## Ti₈Al₂C₃N₃ [P-3m1]
r2SCAN meta-GGA results
reflectivity (450 nm): 48 %
reflectivity (550 nm): 54 %
reflectivity (633 nm): 60 %
reflectivity (650 nm): 60 %

## BaLaPd2Zn2 [P-3m1]
r2SCAN meta-GGA results
reflectivity (450 nm): 41 %
reflectivity (550 nm): 56 %
reflectivity (633 nm): 63 %
reflectivity (650 nm): 64 %

## Zr₃IrPd [Cmcm]
r2SCAN meta-GGA results
reflectivity (450 nm): 50 %
reflectivity (550 nm): 55 %
reflectivity (633 nm): 62 %
reflectivity (650 nm): 63 %

## Mg₅Cu₄ [C2/m]
r2SCAN meta-GGA results
reflectivity (450 nm): 76 %
reflectivity (550 nm): 73 %
reflectivity (633 nm): 69 %
reflectivity (650 nm): 68 %

## MgNi₂Al₂ [P4/mbm]
r2SCAN meta-GGA results
reflectivity (450 nm): 53 %
reflectivity (550 nm): 57 %
reflectivity (633 nm): 60 %
reflectivity (650 nm): 59 %

## Sr₃Ag₄Si₄ [Immm]
r2SCAN meta-GGA results
reflectivity (450 nm): 36 %
reflectivity (550 nm): 40 %
reflectivity (633 nm): 43 %
reflectivity (650 nm): 43 %

## LaTcSi [P4/nmm]
r2SCAN meta-GGA results
reflectivity (450 nm): 39 %
reflectivity (550 nm): 44 %
reflectivity (633 nm): 44 %
reflectivity (650 nm): 44 %

## La₃NbSb₅ [P6₃/mcm]
r2SCAN+rVV10 results
reflectivity (450 nm): 46 %
reflectivity (550 nm): 49 %
reflectivity (633 nm): 51 %
reflectivity (650 nm): 52 %

## Sc₈P₄Se₃ [C2/m]
r2SCAN meta-GGA results
reflectivity (450 nm): 32 %
reflectivity (550 nm): 27 %
reflectivity (633 nm): 29 %
reflectivity (650 nm): 29 %

## La₄Ni₂Ag₅ [P2/m]
r2SCAN meta-GGA results
reflectivity (450 nm): 50 %
reflectivity (550 nm): 54 %
reflectivity (633 nm): 55 %
reflectivity (650 nm): 55 %

## La6PtSe2S3 [C2/m]
r2SCAN+rVV10 results
reflectivity (450 nm): 17 %
reflectivity (550 nm): 14 %
reflectivity (633 nm): 40 %
reflectivity (650 nm): 44 %

## Y₂PdAg₃ [Pmm2]
r2SCAN meta-GGA results
reflectivity (450 nm): 42 %
reflectivity (550 nm): 59 %
reflectivity (633 nm): 69 %
reflectivity (650 nm): 70 %

## TiNb2Ge2 [P4/mbm]
r2SCAN meta-GGA results
reflectivity (450 nm): 48 %
reflectivity (550 nm): 49 %
reflectivity (633 nm): 54 %
reflectivity (650 nm): 55 %